monoclinic W$_4$CuAgGa$_2$ (Pm)
functional: PET-OMat-S (machine-learned potential)
cell volume: 127.2 Å³
number of formula units Z: 1

tetragonal ZnIn$_2$SnAs$_4$ (I$\bar{4}$2m)
functional: r²SCAN+rVV10
cell volume V: 424.3 Å³
number of atoms in the cell: 16

C40 chromium disilicide (P6$_2$22)
functional: optB86b-vdW
volume of the conventional unit cell: 106.4 Å³
number of atoms in the cell: 9

hexagonal Sc$_2$InN (P6$_3$/mmc)
functional: r2SCAN meta-GGA
cell volume V: 137.1 Å³
number of atoms in the cell: 8

tetragonal potassium lanthanum tetrafluoride (P4/mmm)
functional: PET-MAD-S 1.6 (machine-learned potential)
cell volume V (6 atoms): 102.3 Å³

Mo4SSe3Te4 (P3m1)
functional: DFT-LDA
unit-cell volume: 261.2 Å³
number of formula units Z: 1

cubic LiOsSn$_2$O$_6$ (Fm$\bar{3}$m)
functional: DFT (PBE)
volume of the conventional unit cell (Z = 4): 491.8 Å³
volume per atom: 12.29 Å³

orthorhombic BaSrPb$_2$O$_6$ (Imm2)
functional: DFT (PBEsol)
unit cell volume: 305.4 Å³
number of atoms in the cell: 20
volume per atom: 15.27 Å³

LiInAs (P-3m1)
functional: r2SCAN meta-GGA
unit-cell volume (6 atoms): 136.9 Å³
volume per atom: 22.82 Å³

hexagonal Co$_6$Ir (P6$_3$/m)
functional: r2SCAN meta-GGA
cell volume (Z = 2): 158.3 Å³
volume per atom: 11.31 Å³

rhombohedral Ca$_3$SnTe$_4$ (R$\bar{3}$m)
functional: r2SCAN meta-GGA
cell volume V (hexagonal axes): 784.6 Å³
number of formula units Z: 3

rhombohedral In$_3$GaO$_6$ (R3)
functional: PET-MAD-S 1.6 (machine-learned potential)
unit cell volume (hexagonal axes): 356.4 Å³
number of formula units Z: 3

hexagonal tantalum disilicide
functional: PBE+D3
conventional cell volume (9 atoms): 127.6 Å³

hexagonal GaAlB$_2$N$_4$ (P$\bar{6}$m2)
functional: MACE-MPA-0+D3(BJ) (machine-learned potential)
unit cell volume: 86.98 Å³
number of atoms in the cell: 8

orthorhombic Hf$_3$Ga$_3$Al$_2$ (Pmmm)
functional: HSE06 hybrid DFT
unit cell volume: 142.8 Å³
number of formula units Z: 1

monoclinic Ba$_2$LaTaO$_6$ (C2/m)
functional: DFT (PBEsol)
unit cell volume (20 atoms): 316.9 Å³

rhombohedral Rh$_4$Ir (R$\bar{3}$m)
functional: r2SCAN meta-GGA
volume of the conventional unit cell (hexagonal axes): 207.3 Å³
number of atoms in the cell: 15

monoclinic SrHI$_3$O$_9$ (P2$_1$/c)
functional: r²SCANh
unit cell volume (Z = 4): 836.6 Å³

monoclinic MgGa$_2$S$_2$Te$_2$ (C2)
functional: MACE-MPA-0 (machine-learned potential)
volume of the unit cell: 393.9 Å³
number of formula units Z: 2
volume per atom: 28.14 Å³

tetragonal Co2HoGe2 (I4/mmm)
functional: r2SCAN meta-GGA
cell volume V: 155.7 Å³
number of atoms in the cell: 10

monoclinic In$_4$C$_3$PH$_{11}$F$_{12}$ (Cm)
functional: r2SCAN meta-GGA
cell volume V (62 atoms): 719.8 Å³

tetragonal EuPdPtAs$_2$ (P4/nmm)
functional: SevenNet-0 (machine-learned potential)
unit cell volume: 200.4 Å³
number of formula units Z: 2
volume per atom: 20.04 Å³

ScZr2N3 (P-3m1)
functional: SOGGA
cell volume V: 69.15 Å³
number of atoms in the cell: 6
volume per atom: 11.52 Å³

hexagonal HfOsSi (P$\bar{6}$2m)
functional: r2SCAN meta-GGA
unit-cell volume (9 atoms): 140.4 Å³

monoclinic Al$_4$Te$_3$SSe$_2$ (Cm)
functional: PET-MAD-S 1.6 (machine-learned potential)
volume of the conventional unit cell (20 atoms): 636.3 Å³

monoclinic HfV$_3$Co$_4$Si$_4$ (Pm)
functional: DFT (PBEsol)
cell volume (Z = 1): 147.2 Å³

rhombohedral In$_3$GaN$_2$As$_2$ (R3m)
functional: SevenNet-l3i5 (machine-learned potential)
unit-cell volume (hexagonal axes, 48 atoms): 990.1 Å³

tetragonal ZrMoN (P4/nmm)
functional: BLYP
conventional cell volume (Z = 2): 84.60 Å³

tetragonal NaAu$_5$Cd$_4$ (P4/mmm)
functional: r²SCAN+rVV10
volume of the unit cell: 188.5 Å³
number of formula units Z: 1
volume per atom: 18.85 Å³

monoclinic ordered Si$_{1.5}$Ge$_{1.5}$N$_4$ (Cc)
functional: PET-OMAD-S (machine-learned potential)
unit cell volume: 639.8 Å³
number of atoms in the cell: 56

Na2BeGeSe4 (I-4)
functional: DFT (PBEsol)
volume of the unit cell (Z = 2): 379.5 Å³

B3 zinc monoxide
functional: BLYP
unit cell volume: 102.0 Å³
number of atoms in the cell: 8
volume per atom: 12.75 Å³